Formula, Space group, measured, Method, Formation energy [eV/atom]
MgHg3O4, P-4m2, -, r2SCAN, -0.88
KAgPuSe3, Cmcm, -, r²SCAN+rVV10, -1.29
La4Mo2O11, P42/n, -, r²SCAN+U, -3.17
PbLaInTe3, Imm2, -, r²SCAN+rVV10, -0.97
AgIn5, P4/mmm, -, MACE-MPA-0 (machine-learned potential), 0.00
moskvinite-(Y) (KNa2YSi6O15), -, -, r2SCAN, -3.00
SrCo3Si2, P6/mmm, -, r2SCAN, -0.26
AgSbO3 (silver metaantimonate), C2/m, -, r2SCAN, -1.14
FrBe4As3, P4/mmm, -, r2SCAN, -0.33
1T-palladium ditelluride, -, "formation enthalpy = -75.75 kJ/mol, or -0.2617 eV/atom (298.15 K, solution calorimetry)", vdW-DF3-opt2, -0.34
Ti3Ru4Al, Pmmm, -, r2SCAN, -0.86
KPbHF6, P1, -, r2SCAN, -2.22